First-principles data

1. In3AsSe3 (space group Pmn21): r2SCAN + spin-orbit coupling (remark: The undoped crystal's own electrons and holes change the coefficient by 10 μV/K or more up to 10¹⁸ per cm³ at 600 K and up to 10¹⁹ at 900 K, and the second set's often at heavier doping and lower temperature too. Those values, of which some even have their sign reversed, hang on the gap, and on giving electrons and holes the same relaxation time. r2SCAN usually makes a gap too narrow. HSE06 gives these bands a gap of 1.01 eV) undoped Seebeck coefficient (300 K) -706 μV/K, undoped Seebeck coefficient (600 K) -353 μV/K, undoped Seebeck coefficient (900 K) -244 μV/K
2. BaPd$_{2}$P$_{2}$ (space group P4/mmm): r2SCAN + spin-orbit coupling (remark: The undoped crystal's own electrons and holes change the coefficient by 10 μV/K or more up to 10²¹ per cm³ at 300 K, up to 10²¹ at 600 K and up to 10²¹ at 900 K, and the second set's often at heavier doping and lower temperature too. Those values, of which some even have their sign reversed, hang on the overlap, and on giving electrons and holes the same relaxation time. r2SCAN can close a real gap) undoped Seebeck coefficient (a, 300 K) -1 μV/K, undoped Seebeck coefficient (a, 600 K) -3 μV/K, undoped Seebeck coefficient (a, 900 K) -6 μV/K, undoped Seebeck coefficient (c, 300 K) -1 μV/K, undoped Seebeck coefficient (c, 600 K) -7 μV/K, undoped Seebeck coefficient (c, 900 K) -11 μV/K